Simulation summary

MgY₂InO (space group P4/mmm); r2SCAN meta-GGA (remark: doubtful: the cell and its end members may not have kept one structure); enthalpy of mixing ΔH_mix from the Pm-3m end members MgY₃O and MgIn₃O -237.2 meV/atom